Ti4Mn3Ru [Pmmm]; r2SCAN+SOC; orbital moments (spins along a, Ru) 0.009 μB
AgNi4S8 [F-43m]; r2SCAN+SOC; orbital moments (spins along a, Ni) 0.007 μB
MnRhPdCu [Pma2]; r2SCAN+SOC; orbital moments (spins along c, Rh) -0.001 μB
VFe2Pt6 [Fmmm]; r2SCAN+SOC; orbital moments (spins along c, V) 0.075 μB; orbital moments (spins along a, V) 0.068 μB
CrHI4 [C2/c]; r2SCAN+SOC; orbital moments (spins along b, Cr) 0.047 μB
KZnCrF6 [P-31c]; r2SCAN+SOC; orbital moments (spins along c, Cr) -0.026 μB; orbital moments (spins along [1 −1 0], Cr) -0.026 μB
V3Al [Pm-3n]; r2SCAN+SOC; orbital moments (spins along [1 −1 −1], V) -0.017 μB; orbital moments (spins along [110], V) -0.019 μB
Hf3Co2Ir [Cmmm]; r2SCAN+SOC; orbital moments (spins along c, Co) 0.070 μB; orbital moments (spins along b, Co) 0.069 μB
Mn3SeS3 [I-43m]; r2SCAN+SOC; orbital moments (spins along a, Mn) 0.004 μB; orbital moments (spins along a, Se) 0.015 μB
MoFeIr2 [I4/mmm]; r2SCAN+SOC; orbital moments (spins along a, Mo) 0.001 μB
CoPt5Bi [P4/mmm]; r2SCAN+SOC; orbital moments (spins along c, Co) 0.030 μB
La2CoPt3As4 [P-4m2]; r2SCAN+SOC; orbital moments (spins along c, Co) 0.052 μB
chromium gallium carbide [P6_3/mmc]; r2SCAN+SOC; orbital moments (spins along a, Cr) -0.013 μB
CoRh [Pmma]; r2SCAN+SOC; orbital moments (spins along a, Co) 0.093 μB
CrCoNi [Imm2]; r2SCAN+SOC; orbital moments (spins along b, Co) 0.064 μB; orbital moments (spins along b, Ni) 0.002 μB
BaCoGa [P4/nmm]; r2SCAN+SOC; orbital moments (spins along c, Co) 0.066 μB; orbital moments (spins along a, Co) 0.087 μB
YSc2Ni9 [R-3m]; r2SCAN+SOC; orbital moments (spins along c, Sc) -0.002 μB; orbital moments (spins along a, Y) -0.002 μB; orbital moments (spins along a, Sc) -0.003 μB
YFe2Al [Pmma]; r2SCAN+SOC; orbital moments (spins along c, Y) -0.002 μB
Ta8Mn [I4/mmm]; r2SCAN+SOC; orbital moments (spins along c, Mn) -0.058 μB
ordered ScHf0.5Zr2Ti0.5 [P4/mmm]; r2SCAN+SOC; orbital moments (spins along b, Zr) -0.003 μB
ZrTaCo2Ir2Zn2 [P-4m2]; r2SCAN+SOC; orbital moments (spins along a, Co) 0.046 μB
MgMnV2O6 [Cm]; r2SCAN+SOC; orbital moments (spins along [0.25 −0.30 1], Mn) -0.003 μB; orbital moments (spins along [−0.26 1 0.23], Mn) -0.002 μB
Y2V2Co15 [R-3m]; r2SCAN+SOC; orbital moments (spins along a, V) -0.017 μB
Ir2CrSi [I4/mmm]; r2SCAN+SOC; orbital moments (spins along c, Cr) 0.042 μB; orbital moments (spins along a, Cr) 0.077 μB
Mg3VO4 [P2/c]; r2SCAN+SOC; orbital moments (spins along b, V) -0.022 μB
Y2CrNiSi2C [Cm]; r2SCAN+SOC; orbital moments (spins along b, Cr) -0.009 μB; orbital moments (spins along b, Ni) 0.003 μB; orbital moments (spins along [0.42 0 1], Cr) -0.010 μB; orbital moments (spins along [0.42 0 1], Ni) 0.002 μB
Fe2NiPd9 [P4/mmm]; r2SCAN+SOC; orbital moments (spins along c, Ni) 0.076 μB; orbital moments (spins along a, Ni) 0.089 μB
ScCo3B2 [P6/mmm]; r2SCAN+SOC; orbital moments (spins along [120], Co) 0.021 μB
VFe2Pd5 [Pbam]; r2SCAN+SOC; orbital moments (spins along b, V) -0.012 μB
La3MnAl3Sn2 [P-62m]; r2SCAN+SOC; orbital moments (spins along a, La) 0.000 μB
MnVF6 [P-1]; r2SCAN+SOC; orbital moments (spins along [0.85 1 −0.51], Mn) -0.003 μB; orbital moments (spins along [0.85 1 −0.51], V) -0.011 μB; orbital moments (spins along [0.48 −0.73 1], Mn) -0.002 μB; orbital moments (spins along [0.48 −0.73 1], V) -0.030 μB
Ta3FeRu4 [Pmmm]; r2SCAN+SOC; orbital moments (spins along a, Fe) 0.066 μB